DFT results

TlSn2Cl5 [I4/mcm] by r2SCAN+rVV10 -> frequency of the highest phonon mode 261 1/cm, highest zone-centre LO frequency 259 1/cm, ⟨ω_ph⟩ 111 1/cm, Debye temp. (from avg. phonon frequency) 212 K, width of the largest phonon bandgap 0 1/cm, zero-point energy correction 20.6 meV/atom
CuSb3(PO4)6 [R3] by DFT (r2SCAN) -> frequency of the highest phonon mode 1250 1/cm, highest zone-centre LO frequency 1249 1/cm, ⟨ω_ph⟩ 511 1/cm, Debye temp. (from avg. phonon frequency) 980 K, width of the largest phonon bandgap 289 1/cm, zero-point energy correction 95.0 meV/atom
VO2 [C2/c] by r2SCAN+U -> frequency of the highest phonon mode 952 1/cm, highest zone-centre LO frequency 944 1/cm, ⟨ω_ph⟩ 411 1/cm, Debye temp. (from avg. phonon frequency) 789 K, width of the largest phonon bandgap 129 1/cm, zero-point energy correction 76.5 meV/atom; vs expt.: VO2 (phase not stated): Debye temperature 700 K (powder, calorimetric, from heat capacity at 150 K, insulating phase)
RbGd2CuS4 [Cmcm] by DFT (r2SCAN) -> frequency of the highest phonon mode 327 1/cm, highest zone-centre LO frequency 324 1/cm, ⟨ω_ph⟩ 167 1/cm, Debye temp. (from avg. phonon frequency) 320 K, width of the largest phonon bandgap 33 1/cm, zero-point energy correction 31.0 meV/atom
PdPS [Pbcn] by r2SCAN+rVV10 -> frequency of the highest phonon mode 502 1/cm, highest zone-centre LO frequency 491 1/cm, ⟨ω_ph⟩ 270 1/cm, Debye temp. (from avg. phonon frequency) 517 K, width of the largest phonon bandgap 28 1/cm, zero-point energy correction 50.2 meV/atom
Hf2TiN [Immm] by DFT (r2SCAN) -> frequency of the highest phonon mode 631 1/cm, ⟨ω_ph⟩ 255 1/cm, Debye temp. (from avg. phonon frequency) 490 K, width of the largest phonon bandgap 98 1/cm, zero-point energy correction 47.5 meV/atom, specific heat at constant volume at 298 K 0.203 J/g·K
Sr2CrO3Br [P4/nmm] by r2SCAN+U+rVV10 -> frequency of the highest phonon mode 713 1/cm, highest zone-centre LO frequency 708 1/cm, ⟨ω_ph⟩ 269 1/cm, Debye temp. (from avg. phonon frequency) 516 K, width of the largest phonon bandgap 31 1/cm, zero-point energy correction 50.0 meV/atom